{"formula": "Ba3Pd2Ge4", "sg": "C2/m", "xc": "DFT (r2SCAN)", "distance to the convex hull [meV per atom]": 40, "E_coh [eV atom⁻¹]": 4.04, "density of states at the Fermi level [per eV per atom]": 0.41, "γ_bare [mJ/(mol K²)]": 8.64, "mass density [g cm⁻³]": 6.21}
{"formula": "PdAu4Sn", "sg": "C2/m", "xc": "PBEsol+DMFT", "linear specific heat coefficient γ [mJ/(mol K²)]": 4.248}
{"formula": "Sc6GaS4", "sg": "Cmcm", "xc": "DFT (r2SCAN)", "distance to the convex hull [meV per atom]": 0.0, "E_coh [eV atom⁻¹]": 5.23, "density of states at the Fermi level [per eV per atom]": 0.53, "γ_bare [mJ/(mol K²)]": 13.6, "mass density [g cm⁻³]": 3.75}
{"formula": "Co4PtNi", "sg": "P-6m2", "xc": "PBEsol+DMFT", "linear specific heat coefficient γ [mJ/(mol K²)]": 112.92}
{"formula": "Cu6NbO8", "sg": "I422", "xc": "DFT (r2SCAN)", "distance to the convex hull [meV per atom]": 122, "E_coh [eV atom⁻¹]": 4.62, "density of states at the Fermi level [per eV per atom]": 0.32, "γ_bare [mJ/(mol K²)]": 11.4, "mass density [g cm⁻³]": 5.25}
{"formula": "Gd2MoO6", "sg": "C2/c", "xc": "DFT (r2SCAN)", "vibrational entropy at 50 K [J/(mol K)]": 14.4, "vibrational entropy at 100 K [J/(mol K)]": 53.1, "vibrational entropy at 200 K [J/(mol K)]": 129.6, "vibrational entropy at 298 K [J/(mol K)]": 192.6, "vibrational entropy at 600 K [J/(mol K)]": 328.5, "vibrational entropy at 1000 K [J/(mol K)]": 437.4}
{"formula": "W3Mo5", "sg": "Cmmm", "xc": "DFT (r2SCAN)", "distance to the convex hull [meV per atom]": 2, "E_coh [eV atom⁻¹]": 6.51, "density of states at the Fermi level [per eV per atom]": 0.46, "γ_bare [mJ/(mol K²)]": 8.72, "mass density [g cm⁻³]": 13.6, "formation enthalpy with spin-orbit coupling [eV atom⁻¹]": 0.002}
{"formula": "Cu2Ag6Zn3Si2", "sg": "Pmma", "xc": "a learned potential, quasi-harmonic to first order, at constant pressure, on a structure that the potential relaxed and DFT didn't", "heat capacity at constant pressure at 300 K by a learned potential [J/(mol K)]": 318}